Computed values

Formula & Space group & Case & Method & Remark & Result \\
\hline
β-Ga2O3 & C2/m & F on O's site next to S on O's site & HSE06 & shallow levels aren't counted & min. stable charge state 1 e \\
orthorhombic RhNi2Li & Cmmm, no. 65 & - & r2SCAN & - & calculated E_gap 0.0 eV \\
Ta3Au2C2 & P63/mmc & - & r2SCAN & - & net magnetization 0.0 μ_B/atom \\
orthorhombic Pt3Ni2Co3 & Immm, no. 71 & - & r2SCAN & metallic, and in good metals electrons carry most of the heat & ratio of bulk to shear moduli (K/G) 2.27; P-wave velocity V_P 4.88 km s⁻¹; transverse acoustic velocity 2.57 km s⁻¹; mean sound velocity v_m 2.87 km s⁻¹; Debye temperature (Θ_D) 366 K; κ_min 1.0 W/mK \\
triclinic MoGa7Ag8Te4S12 & P1, no. 1 & - & r2SCAN & - & E_form -0.5 eV per atom \\
Cu2Al2SeS3 & C2 & N on Se's site & HSE06 & further charges may be stable & acceptor level (0/-1) above E_v 0.51 eV; acceptor level (0/-1) below E_c 2.34 eV \\
tetragonal SnPd3Ba2Sb4 & P-4m2, no. 115 & - & HSE06 & - & calculated E_g (with SOC) 0.00 eV \\
wurtzite beryllium oxide & P6_3mc, no. 186 & - & r2SCAN & - & ab-plane effective electron mass 0.63 m_e; conduction-band effective mass along c 0.55 m_e \\